DFT results

r2SCAN predicts that CoScGe (101) (No. 62) has an adsorption energy of whole H2O in r2SCAN of -0.95 eV.

r2SCAN gives the (115) surface of Pt3Si (P4/nmm) an adsorption energy of whole H2O in r2SCAN of -0.41 eV.